Simulation summary

## tetragonal FePd3 (space group P4/mmm)
OFR2 results
volume: 14.1 Å^3/atom

## rhombohedral CuNiS2 (space group R3m)
DFT (PBEsol) results
rigidity modulus: 30 GPa
tensile modulus: 83 GPa

## NiGa2Te4 (space group P1), at 300 K
r²SCAN+rVV10 results
median mean free path (MFP) of heat-conducting phonons: 40 nm
median phonon group velocity (heat-carrying modes): 1.7 km s⁻¹
median phonon lifetime (heat-carrying modes): 22 ps

## La2PdAgSb4 (space group P-4m2)
r²SCAN+rVV10 results
color coordinate L*: 72
a* (CIELAB colour): -2
yellowness (b*): -4
CIELAB chroma C*: 4

## rhombohedral Tl3In3SnI8 (space group R-3m)
r²SCAN+rVV10 results
volume: 43.5 Å^3/atom

## cubic Cs2CaSnF6 (space group Fm-3m)
r²SCAN shifted to the HSE06 gap results
photon energy at which the direct absorption coefficient reaches 10 μm⁻¹: 5.64 eV
direct optical absorption coefficient α at λ = 589 nm: 0.00 per μm
ideal solar cell efficiency for a 0.5 μm thick absorber with direct absorption only: 0.0 %

## trigonal La6IrTe2 (space group P31m), Se_Te defect, 1 in 6
rev-vdW-DF2 results
remark: doubtful: it includes the strain energy of another functional's geometry
substitutional energy: -0.35 eV

## rhombohedral Bi2SnSe4 (space group R-3m)
r²SCAN+rVV10 results
ρ: 7.09 g/cm^3
formation energy with respect to competing phases: 9 meV/atom
cohesive energy per atom: 3.19 eV/atom

## Fm-3m KF(100) on Fm-3m MgSe(100)
r²SCAN+rVV10 results
work of separation (WoS): 0.479 J m-2
minimum atom–atom distance between film and substrate: 2.45 Å
interface dipole: -3.61 eV

## tetragonal In2BiAs (space group I-42d)
r²SCAN+rVV10 results
real part of the dielectric function at 633 nm: 8.6
Im(ε) at 633 nm: 15

## trigonal SnGeSi4 (space group P3m1), at 1 GPa
DFT-LDA results
volume: 21.9 Å^3/atom

## hexagonal KCaP3O9 (space group P-6c2)
r2SCAN meta-GGA results
bulk elastic modulus: 47 GPa